First-principles data

DFT-r2SCAN predicts that FeNbGe$_2$ [P4/nmm] has an energy above hull of 0.0 meV/atom, a cohesive energy of 5.00 eV/atom, a states at Fermi level of 0.35 per eV per atom, an unenhanced Sommerfeld coefficient of 3.28 mJ/(mol K²) and a density of 7.98 g/cm³.

DFT-r2SCAN gives MnCr$_3$V$_6$ [P2$_1$/m] an energy above hull of 23 meV/atom, a cohesive energy of 4.19 eV/atom, a states at Fermi level of 0.74 per eV per atom, an unenhanced Sommerfeld coefficient of 17.5 mJ/(mol K²) and a density of 6.75 g/cm³.

DFT-r2SCAN predicts that IrRuZrY [P4mm] has an energy above hull of 41 meV/atom, a cohesive energy of 6.56 eV/atom, a states at Fermi level of 0.27 per eV per atom, an unenhanced Sommerfeld coefficient of 2.52 mJ/(mol K²), a density of 10.51 g/cm³ and a formation energy with spin-orbit coupling of -0.740 eV/atom.

DFT-r2SCAN gives Ir$_3$Ni$_2$Co$_4$ [C2/m] an energy above hull of 59 meV/atom, a cohesive energy of 5.47 eV/atom, a states at Fermi level of 1.00 per eV per atom, an unenhanced Sommerfeld coefficient of 21.24 mJ/(mol K²), a density of 14.19 g/cm³ and a formation energy with spin-orbit coupling of 0.037 eV/atom.

DFT-r2SCAN gives SnGa$_2$Sc$_2$ [P4/mbm] an energy above hull of 35 meV/atom, a cohesive energy of 4.02 eV/atom, a states at Fermi level of 0.35 per eV per atom, an unenhanced Sommerfeld coefficient of 4.10 mJ/(mol K²), a density of 5.82 g/cm³ and a formation energy with spin-orbit coupling of -0.618 eV/atom.

DFT-r2SCAN gives AgPtSr$_2$ [P4/mmm] an energy above hull of 71 meV/atom, a cohesive energy of 3.58 eV/atom, a states at Fermi level of 0.50 per eV per atom, an unenhanced Sommerfeld coefficient of 4.72 mJ/(mol K²), a density of 7.39 g/cm³ and a formation energy with spin-orbit coupling of -0.513 eV/atom.

DFT-r2SCAN predicts that TiTaMo6 [P4/mmm] has an energy above hull of 37 meV/atom, a cohesive energy of 5.92 eV/atom, a states at Fermi level of 0.56 per eV per atom, an unenhanced Sommerfeld coefficient of 10.48 mJ/(mol K²), a density of 10.54 g/cm³ and a formation energy with spin-orbit coupling of -0.118 eV/atom.

DFT-r2SCAN gives Ru$_2$As$_3$ [C2/m] an energy above hull of 92 meV/atom, a cohesive energy of 4.55 eV/atom, a states at Fermi level of 0.33 per eV per atom, an unenhanced Sommerfeld coefficient of 3.85 mJ/(mol K²) and a density of 8.61 g/cm³.

DFT-r2SCAN gives Pd3Au4Zn2 [Immm] an energy above hull of 90 meV/atom, a cohesive energy of 3.44 eV/atom, a states at Fermi level of 0.30 per eV per atom, an unenhanced Sommerfeld coefficient of 6.39 mJ/(mol K²), a density of 14.17 g/cm³ and a formation energy with spin-orbit coupling of -0.232 eV/atom.

DFT-r2SCAN predicts that La2FeCuN [P4/mmm] has an energy above hull of 99 meV/atom, a cohesive energy of 4.83 eV/atom, a states at Fermi level of 0.68 per eV per atom, an unenhanced Sommerfeld coefficient of 8.05 mJ/(mol K²) and a density of 6.77 g/cm³.

DFT-r2SCAN gives Fe$_7$Nb$_2$Ta$_4$ [R$\bar{3}$m] an energy above hull of 3 meV/atom, a cohesive energy of 6.02 eV/atom, a states at Fermi level of 0.79 per eV per atom, an unenhanced Sommerfeld coefficient of 24.3 mJ/(mol K²), a density of 11.57 g/cm³ and a formation energy with spin-orbit coupling of -0.075 eV/atom.

DFT-r2SCAN gives GaPtSc [Pnma] an energy above hull of 0.0 meV/atom, a cohesive energy of 5.33 eV/atom, a states at Fermi level of 0.43 per eV per atom, an unenhanced Sommerfeld coefficient of 3.06 mJ/(mol K²), a density of 9.93 g/cm³ and a formation energy with spin-orbit coupling of -1.144 eV/atom.